Within r²SCAN, CsRuHgAs in P4/nmm is found to have a magnetic moment of 0.00 μ_B/atom.

Within r2SCAN+D4, N<sub>2</sub>H<sub>8</sub>S<sub>2</sub>O<sub>5</sub> in P1 is found to have a magnetic moment of 0.00 μ_B/atom.

Within GGA-PBE, Zr<sub>2</sub>TiAl<sub>2</sub>Si<sub>4</sub> in Cmcm is found to have a magnetic moment of 0.00 μ_B/atom.

Within r²SCAN, Co<sub>2</sub>Ni<sub>3</sub>Ga<sub>6</sub> in P4/mmm is found to have a magnetic moment of 0.00 μ_B/atom.

Na<sub>2</sub>LiAlF<sub>6</sub> in Pna2<sub>1</sub> was studied in r2SCAN+rVV10, where its magnetic moment equals 0.00 μ_B/atom.

Within r²SCAN, NaTiO(PO<sub>4</sub>) in C2/c is found to have a magnetic moment of 0.00 μ_B/atom.

Ca<sub>2</sub>Mg<sub>2</sub>Pd in I4/mmm was studied in r²SCAN, where its magnetic moment equals 0.00 μ_B/atom.

MnRuF<sub>7</sub> in P3m1 was studied in r2SCAN+U, where its magnetic moment equals 0.22 μ_B/atom.

EuPd2Sb in Fm-3m was studied in r²SCAN, where its magnetic moment equals 0.00 μ_B/atom.

Na<sub>2</sub>AgSn in F-43m was studied in r²SCAN, where its magnetic moment equals 0.00 μ_B/atom.

Cs2AgCuF6 in I4/mmm was studied in r²SCAN, where its magnetic moment equals 0.00 μ_B/atom.

Within r2SCAN+rVV10, PtSnI<sub>6</sub> in R-3 is found to have a magnetic moment of 0.00 μ_B/atom.

Within r²SCAN, TaOsGe in Ima2 is found to have a magnetic moment of 0.00 μ_B/atom.

Within HSE, K2TiF6 in P-3m1 is found to have a magnetic moment of 0.00 μ_B/atom.

Within r2SCAN+rVV10, Fe2ReO6 in P42/mnm is found to have a magnetic moment of 0.00 μ_B/atom.

Within r2SCAN+U, Na<sub>2</sub>Mn<sub>3</sub>F<sub>12</sub> in P312 (remark: the magnetic order is undecided) is found to have a magnetic moment of 0.65 μ_B/atom.